Computed values

Crystal, Symmetry, Method, "κph,a (300 K, r2SCAN BTE) [W/(m K)]", κph(300 K) parallel to b from the Peierls–Boltzmann equation at the r²SCAN level [W/(m K)], Lattice thermal conductivity along [001] at room temperature obtained by solving the BTE with r2SCAN force constants [W/(m K)], "κ-weighted median phonon MFP (r2SCAN, BTE, 300 K) [nm]", "Average lattice thermal conductivity κL at room temperature without isotope scattering (Boltzmann transport equation, r2SCAN) [W/(m K)]", Four-phonon (4ph) share of scattering among the phonons responsible for heat transport at room temperature from the Peierls–Boltzmann equation in r2SCAN [%]
Mg2PbGeP4, "I-4, #82", r2SCAN meta-GGA, 12.50, 12.50, 12.35, 256.0, 12.68, 7.0